[DFT-r2SCAN] Y4Si3S12 in P21/c: volume of the unit cell (76 atoms) = 1756 Å³
[r²SCAN+rVV10] HSi2O3Cl in P3: volume of the unit cell (Z = 1) = 124.8 Å³
[r²SCAN+rVV10] tetragonal SrI₂ in #84: volume of the unit cell = 1201 Å³, number of formula units Z = 6
[r²SCAN+U] monoclinic MoTcO₅ in #5: volume of the unit cell (Z = 6) = 614.0 Å³
[r²SCAN+D3(BJ)] rhombohedral YZnPO in #166: volume of the unit cell (hexagonal axes, 24 atoms) = 388.4 Å³, volume per atom = 16.18 Å³
[LDA+U] trigonal SrCoO₆Br in #149: volume of the unit cell = 107.4 Å³, number of formula units Z = 1
[r²SCAN+U+rVV10] triclinic Cu₂TaO₄Cl in #2: volume of the unit cell = 204.2 Å³, number of atoms in the cell = 16
[r²SCAN+D4] rhombohedral BiInTe₃ in #160: volume of the unit cell (hexagonal axes, 15 atoms) = 503.2 Å³, volume per atom = 33.55 Å³
[BEEF-vdW] monoclinic Al₅Sb₃As₂ in #8: volume of the unit cell = 552.6 Å³, number of formula units Z = 2, volume per atom = 27.63 Å³
[DFT-r2SCAN] cubic Pb₄GeSn₃ in #215: volume of the unit cell = 295.6 Å³, number of formula units Z = 1
[MACE-MPA-0 (machine-learned potential)] hexagonal Ta₃SnTe₆ in #193: volume of the unit cell = 592.9 Å³, number of atoms in the cell = 20, volume per atom = 29.65 Å³
[DFT (LDA)] monoclinic PtRu₃GeSi₃ in #6: volume of the unit cell (Z = 1) = 110.1 Å³